Simulation summary

r2SCAN run on Ge₃Pt₃Si₂Y₂ [#5] finished: net magnetic moment μ = 0.00 μB/atom
PBE run on FeH₇Sc [#160] finished: net magnetic moment μ = 0.00 μB/atom
r²SCAN+rVV10 run on beta-lead(II) phosphate [#166] finished: net magnetic moment μ = 0.00 μB/atom
r2SCAN run on C₄MoTi₃ [#123] finished: net magnetic moment μ = 0.00 μB/atom
r2SCAN run on Rh₂VZn [#139] finished: net magnetic moment μ = 0.00 μB/atom
r2SCAN run on CsCd4As2I3 [P-4m2] finished: net magnetic moment μ = 0.00 μB/atom
r2SCAN run on BaTh2PN5 [I4/mcm] finished: net magnetic moment μ = 0.00 μB/atom
r²SCAN+rVV10 run on CuMgS₃Y [#63] finished: net magnetic moment μ = 0.00 μB/atom
r2SCAN run on NaB6 [Pm-3m] finished: net magnetic moment μ = 0.00 μB/atom
r2SCAN run on As₄Co₃Mn₅ [#6] finished: net magnetic moment μ = 0.84 μB/atom
r²SCAN+U run on KCoCl3 [Pnma] finished: net magnetic moment μ = 0.00 μB/atom
r2SCAN run on Mn3Rh4Te [R-3m] finished: net magnetic moment μ = 1.88 μB/atom
r²SCAN+U+rVV10 run on AgBr₄Mn [#14] finished: net magnetic moment μ = 0.00 μB/atom
r2SCAN run on BaNi₂O₅Sm [#123] (remark: 4f moments left out) finished: net magnetic moment μ = 0.00 μB/atom
r2SCAN run on Be₇LiOs₂Si₂ [#8] finished: net magnetic moment μ = 0.00 μB/atom
r2SCAN run on CdGa3Sb4 [P-43m] finished: net magnetic moment μ = 0.00 μB/atom